Calculations on KBeVO4 (P-3m1, no. 164) with r²SCAN+rVV10 yield a volume of the unit cell (Z = 2) of 193.8 Å³.
Calculations on WNi2 (Immm, no. 71) with SevenNet-l3i5 (machine-learned potential) yield a unit-cell volume (6 atoms) of 74.74 Å³ and a volume per atom of 12.46 Å³.
Calculations on cubic ZrO2 (Fm-3m, no. 225) with DFT-LDA yield a volume of the unit cell of 127.5 Å³, a number of atoms in the cell of 12 and a volume per atom of 10.63 Å³.
Calculations on PtNi3GeSi3 (Pm) with DFT (PBEsol) yield a volume of the unit cell of 103.7 Å³ and a number of formula units Z of 1.
Calculations on PbCdS2 (Amm2, no. 38) with rev-vdW-DF2 yield a volume of the unit cell (Z = 2) of 191.1 Å³.
With DFT (PBEsol), we obtain for Zr3Ir2PtAl3 (P-62m, no. 189) a unit cell volume (9 atoms) of 154.3 Å³.
Calculations on In3GaP3As (Pmm2, no. 25) with DFT (PBEsol) yield a volume of the unit cell of 196.8 Å³ and a number of atoms in the cell of 8.
Calculations on Au2Ag7Ga2 (C2/m) with PET-MAD-S 1.6 (machine-learned potential) yield a unit-cell volume (22 atoms) of 385.4 Å³.